With HSE06, we obtain for ZrRuNiMg (space group F-43m) a conventional cell volume of 246.3 Å³, a number of atoms in the cell of 16 and a volume per atom of 15.39 Å³.

Calculations on NaSrBi2O6 (space group Pmc21) with PBEsol yield a volume of the unit cell (Z = 2) of 286.4 Å³ and a volume per atom of 14.32 Å³.

Calculations on Am(H2SO4)2(HSO4)2 (space group P-1) with r2SCAN+rVV10 yield a volume of the unit cell of 314.0 Å³ and a number of atoms in the cell of 27.

With PBEsol, we obtain for Hf3ZrSb2As2 (space group P-3m1) a unit cell volume of 340.1 Å³ and a number of formula units Z of 2.

With PET-MAD-S 1.6 (machine-learned potential), we obtain for Ba2BiSbS6 (space group C2/m) a unit cell volume of 540.6 Å³ and a number of atoms in the cell of 20.

Calculations on rock-salt calcium telluride with HSE06 yield a unit cell volume of 259.8 Å³ and a number of formula units Z of 4.

With GFN1-xTB (tight binding), we obtain for InGa3P4 (space group P-4m2) a cell volume of 185.2 Å³ and a number of formula units Z of 1.

With r²SCAN, we obtain for MnSc14HfO24 (space group P-1) a volume of the unit cell (Z = 1) of 478.4 Å³.

Calculations on InHf3N5 (space group C2/m) with r²SCAN yield a unit cell volume of 471.6 Å³, a number of formula units Z of 4 and a volume per atom of 13.10 Å³.

With r2SCAN+D3(BJ), we obtain for Sc2In4TeS7 (space group Pm) a unit cell volume of 358.6 Å³, a number of formula units Z of 1 and a volume per atom of 25.61 Å³.

Calculations on Ba4MgZn3Ge4 (space group Imm2) with SevenNet-0 (machine-learned potential) yield a unit-cell volume (24 atoms) of 701.5 Å³.

Calculations on ordered NaTaSe1.5S0.5 (space group P3m1) with MS-B86bl yield a unit-cell volume (8 atoms) of 158.2 Å³.